Simulation summary

With HSE06 with spin–orbit coupling, we obtain for conduction electrons in Ga4 O15 Sr6 Y2 (C2, #5) a Seebeck coefficient (1e+18 cm⁻³ doping, 900 K) of -522 μV/K, a Seebeck coefficient (1e+19 cm⁻³ doping, 900 K) of -326 μV/K and a Seebeck coefficient (1e+20 cm⁻³ doping, 900 K) of -147 μV/K. With HSE06 with spin–orbit coupling, we obtain for conduction electrons in Al6 Mo1 O16 Sr4 (I-4m2, #119) (remark: The electrons are so heavy that they may hop rather than move in bands, which the calculation assumes) a Seebeck coefficient (1e+18 cm⁻³ doping, 900 K) of -747 μV/K, a Seebeck coefficient (1e+19 cm⁻³ doping, 900 K) of -549 μV/K, a Seebeck coefficient (1e+20 cm⁻³ doping, 900 K) of -350 μV/K and a Seebeck coefficient (1e+21 cm⁻³ doping, 900 K) of -145 μV/K. Calculations on conduction electrons in As2 O8 Sr1 Zr1 (C2/m, #12) with HSE06 with spin–orbit coupling yield a Seebeck coefficient (1e+18 cm⁻³ doping, 900 K) of -665 μV/K, a Seebeck coefficient (1e+19 cm⁻³ doping, 900 K) of -467 μV/K, a Seebeck coefficient (1e+20 cm⁻³ doping, 900 K) of -270 μV/K and a Seebeck coefficient (1e+21 cm⁻³ doping, 900 K) of -89 μV/K. With r²SCAN with spin–orbit coupling, we obtain for conduction electrons in Ba1 H4 Mg1 (Cmcm, #63) a Seebeck coefficient (1e+18 cm⁻³ doping, 900 K) of -704 μV/K, a Seebeck coefficient (1e+19 cm⁻³ doping, 900 K) of -506 μV/K, a Seebeck coefficient (1e+20 cm⁻³ doping, 900 K) of -313 μV/K and a Seebeck coefficient (1e+21 cm⁻³ doping, 900 K) of -145 μV/K. With HSE06 with spin–orbit coupling, we obtain for conduction electrons in F6 Li1 P1 (R-3, #148) a Seebeck coefficient (1e+18 cm⁻³ doping, 900 K) of -599 μV/K, a Seebeck coefficient (1e+19 cm⁻³ doping, 900 K) of -402 μV/K, a Seebeck coefficient (1e+20 cm⁻³ doping, 900 K) of -211 μV/K and a Seebeck coefficient (1e+21 cm⁻³ doping, 900 K) of -68 μV/K. With HSE06 with spin–orbit coupling, we obtain for conduction electrons in Ca1 Cu1 Sc1 Se1 Te2 (Cmcm, #63) a Seebeck coefficient (1e+18 cm⁻³ doping, 900 K) of -484 μV/K, a Seebeck coefficient (1e+19 cm⁻³ doping, 900 K) of -383 μV/K, a Seebeck coefficient (1e+20 cm⁻³ doping, 900 K) of -201 μV/K and a Seebeck coefficient (1e+21 cm⁻³ doping, 900 K) of -76 μV/K. With HSE06 with spin–orbit coupling, we obtain for conduction electrons in Au2 Cu1 In1 O6 (C2/c, #15) a Seebeck coefficient (1e+18 cm⁻³ doping, 900 K) of -744 μV/K, a Seebeck coefficient (1e+19 cm⁻³ doping, 900 K) of -545 μV/K, a Seebeck coefficient (1e+20 cm⁻³ doping, 900 K) of -347 μV/K and a Seebeck coefficient (1e+21 cm⁻³ doping, 900 K) of -149 μV/K. Calculations on hole carriers in O3 Sn2 (R-3, #148) with HSE06 with spin–orbit coupling yield a Seebeck coefficient (1e+18 cm⁻³ doping, 900 K) of 594 μV/K, a Seebeck coefficient (1e+19 cm⁻³ doping, 900 K) of 396 μV/K, a Seebeck coefficient (1e+20 cm⁻³ doping, 900 K) of 211 μV/K and a Seebeck coefficient (1e+21 cm⁻³ doping, 900 K) of 97 μV/K. Calculations on hole carriers in Ba2 O2 Se1 Te1 Zn2 (P3m1, #156) with HSE06 with spin–orbit coupling yield a Seebeck coefficient (1e+18 cm⁻³ doping, 900 K) of 523 μV/K, a Seebeck coefficient (1e+19 cm⁻³ doping, 900 K) of 325 μV/K and a Seebeck coefficient (1e+20 cm⁻³ doping, 900 K) of 136 μV/K. Calculations on hole carriers in Ba1 O3 Te1 (P21/m, #11) with HSE06 with spin–orbit coupling yield a Seebeck coefficient (1e+18 cm⁻³ doping, 900 K) of 778 μV/K, a Seebeck coefficient (1e+19 cm⁻³ doping, 900 K) of 579 μV/K, a Seebeck coefficient (1e+20 cm⁻³ doping, 900 K) of 380 μV/K and a Seebeck coefficient (1e+21 cm⁻³ doping, 900 K) of 180 μV/K. Calculations on hole carriers in Ce1 O6 Ti2 (C2/c, #15) with r²SCAN with spin–orbit coupling yield a Seebeck coefficient (1e+18 cm⁻³ doping, 900 K) of 854 μV/K, a Seebeck coefficient (1e+19 cm⁻³ doping, 900 K) of 657 μV/K, a Seebeck coefficient (1e+20 cm⁻³ doping, 900 K) of 459 μV/K and a Seebeck coefficient (1e+21 cm⁻³ doping, 900 K) of 263 μV/K. With r²SCAN with spin–orbit coupling, we obtain for hole carriers in As2 O5 (P212121, #19) (remark: The holes are so heavy that they may hop rather than move in bands, which the calculation assumes) a Seebeck coefficient (1e+18 cm⁻³ doping, 900 K) of 819 μV/K, a Seebeck coefficient (1e+19 cm⁻³ doping, 900 K) of 621 μV/K, a Seebeck coefficient (1e+20 cm⁻³ doping, 900 K) of 422 μV/K and a Seebeck coefficient (1e+21 cm⁻³ doping, 900 K) of 221 μV/K. Calculations on conduction electrons in Se1 Si1 Zr1 (P4/nmm, #129) with HSE06 with spin–orbit coupling yield a Seebeck coefficient (1e+18 cm⁻³ doping, 900 K) of 15 μV/K, a Seebeck coefficient (1e+19 cm⁻³ doping, 900 K) of 14 μV/K, a Seebeck coefficient (1e+20 cm⁻³ doping, 900 K) of 1 μV/K and a Seebeck coefficient (1e+21 cm⁻³ doping, 900 K) of -59 μV/K. Calculations on conduction electrons in Al4 O11 Y4 (Pm, #6) with r²SCAN with spin–orbit coupling yield a Seebeck coefficient (1e+18 cm⁻³ doping, 900 K) of -740 μV/K, a Seebeck coefficient (1e+19 cm⁻³ doping, 900 K) of -541 μV/K, a Seebeck coefficient (1e+20 cm⁻³ doping, 900 K) of -344 μV/K and a Seebeck coefficient (1e+21 cm⁻³ doping, 900 K) of -153 μV/K. Calculations on hole carriers in F6 Pd1 Sr1 (R-3, #148) with r²SCAN with spin–orbit coupling (remark: The holes are so heavy that they may hop rather than move in bands, which the calculation assumes) yield a Seebeck coefficient (1e+18 cm⁻³ doping, 900 K) of 882 μV/K, a Seebeck coefficient (1e+19 cm⁻³ doping, 900 K) of 684 μV/K, a Seebeck coefficient (1e+20 cm⁻³ doping, 900 K) of 485 μV/K and a Seebeck coefficient (1e+21 cm⁻³ doping, 900 K) of 286 μV/K. With r²SCAN with spin–orbit coupling, we obtain for hole carriers in O8 Ta2 Zn3 (C2/c, #15) (remark: The holes are so heavy that they may hop rather than move in bands, which the calculation assumes) a Seebeck coefficient (1e+18 cm⁻³ doping, 900 K) of 851 μV/K, a Seebeck coefficient (1e+19 cm⁻³ doping, 900 K) of 653 μV/K, a Seebeck coefficient (1e+20 cm⁻³ doping, 900 K) of 454 μV/K and a Seebeck coefficient (1e+21 cm⁻³ doping, 900 K) of 256 μV/K.